Computed values

| Compound | Theory | Remark | Result |
|---|---|---|---|
| melt-quenched amorphous Se0.71As0.16Sn0.13 | r2SCAN+rVV10 | a learned potential made the glass | mean Born effective charge (BEC) on arsenic atoms 1.76 e; mean Born effective charge (BEC) on selenium atoms -0.97 e; mean Born effective charge (BEC) on tin atoms 3.09 e |
| melt-quenched amorphous Zr0.36La0.26Nb0.23Y0.15O1.91 | r2SCAN+rVV10 | a learned potential made the glass | mean Born effective charge (BEC) on lanthanum atoms 4.33 e; mean Born effective charge (BEC) on niobium atoms 5.67 e; mean Born effective charge (BEC) on oxygen atoms -2.54 e; mean Born effective charge (BEC) on yttrium atoms 3.90 e; mean Born effective charge (BEC) on zirconium atoms 5.07 e |